Calculated properties

* C14H10O5 (P-1, no. 2): r²SCAN+rVV10 electron DOS mass m_de 4.3 m_e, N_c at room temperature 2.2e+20 cm^-3, spacing of the two lowest CBs 0.06 eV, hole effective mass m_h* 6.0 m_e, m_h* (DOS) 7.8 m_e, valence-band effective DOS at room temperature 5.4e+20 cm^-3
* YSiBO5 (P3_121, no. 152): r2SCAN electron DOS mass m_de 2.9 m_e, N_c at room temperature 1.2e+20 cm^-3, spacing of the two lowest CBs 0.00 eV, hole effective mass m_h* 1.4 m_e, m_h* (DOS) 2.9 m_e, valence-band effective DOS at room temperature 1.3e+20 cm^-3
* GaMnSm3S7 (P6_3, no. 173): r2SCAN electron DOS mass m_de 3.4 m_e, N_c at room temperature 1.6e+20 cm^-3, separation between the lowest conduction band and the next one of the same spin 0.01 eV, hole effective mass m_h* 2.3 m_e, m_h* (DOS) 3.8 m_e, valence-band effective DOS at room temperature 1.8e+20 cm^-3
* MnMgBi2O6 (R3, no. 146): r²SCAN+U electron DOS mass m_de 0.95 m_e, N_c at room temperature 2.3e+19 cm^-3, separation between the lowest conduction band and the next one of the same spin 0.35 eV, hole effective mass m_h* 4.1 m_e, m_h* (DOS) 6.6 m_e, valence-band effective DOS at room temperature 4.2e+20 cm^-3
* C8H19AlCl2N2 (P2_1, no. 4): r²SCAN+rVV10 electron DOS mass m_de 1.1 m_e, N_c at room temperature 2.9e+19 cm^-3, spacing of the two lowest CBs 0.55 eV, hole effective mass m_h* 13 m_e, m_h* (DOS) 8.9 m_e, valence-band effective DOS at room temperature 6.7e+20 cm^-3
* Au2CsAsSe4 (I222, no. 23): r²SCAN+rVV10 electron DOS mass m_de 1.1 m_e, N_c at room temperature 2.8e+19 cm^-3, spacing of the two lowest CBs 1.47 eV, hole effective mass m_h* 0.72 m_e, m_h* (DOS) 0.87 m_e, valence-band effective DOS at room temperature 2.1e+19 cm^-3
* Fr2LaAgBr6 (Fm-3m): r²SCAN+rVV10 electron DOS mass m_de 27 m_e, N_c at room temperature 3.6e+21 cm^-3, spacing of the two lowest CBs 0.01 eV, hole effective mass m_h* 0.86 m_e, m_h* (DOS) 7.3 m_e, valence-band effective DOS at room temperature 4.9e+20 cm^-3
* C3H5N7O7 (Pc): r²SCAN+rVV10 electron DOS mass m_de 14 m_e, N_c at room temperature 1.4e+21 cm^-3, spacing of the two lowest CBs 0.00 eV, hole effective mass m_h* 16 m_e, m_h* (DOS) 14 m_e, valence-band effective DOS at room temperature 1.2e+21 cm^-3
* Ir2SrP2 (P3_221, no. 154): r2SCAN electron DOS mass m_de 3.8 m_e, N_c at room temperature 1.8e+20 cm^-3, spacing of the two lowest CBs 0.22 eV, hole effective mass m_h* 0.60 m_e, m_h* (DOS) 2.0 m_e, valence-band effective DOS at room temperature 7.2e+19 cm^-3
* C18H16FNO (P2_1, no. 4): r²SCAN+rVV10 electron DOS mass m_de 2.9 m_e, N_c at room temperature 1.2e+20 cm^-3, spacing of the two lowest CBs 0.17 eV, hole effective mass m_h* 21 m_e, m_h* (DOS) 11 m_e, valence-band effective DOS at room temperature 9.6e+20 cm^-3
* Fr3YbF6 (R-3m): r2SCAN electron DOS mass m_de 21 m_e, N_c at room temperature 2.5e+21 cm^-3, separation between the lowest conduction band and the next one of the same spin 2.86 eV, energy of the opposite-spin conduction band minimum above the CBM 2.88 eV, m_h* (DOS) 34 m_e, valence-band effective DOS at room temperature 4.9e+21 cm^-3
* TlK3F4 (Amm2, no. 38): r2SCAN electron DOS mass m_de 2.0 m_e, N_c at room temperature 7e+19 cm^-3, spacing of the two lowest CBs 1.10 eV, hole effective mass m_h* 0.65 m_e, m_h* (DOS) 0.63 m_e, valence-band effective DOS at room temperature 1.2e+19 cm^-3